When La3Au7Ge4 (C2/m) is calculated with HSE, the computed bandgap is 0.00 eV. When hexagonal Y-Cu-Ga compound YCu6Ga4 (P-6m2) is calculated with r²SCAN, the computed bandgap is 0.00 eV.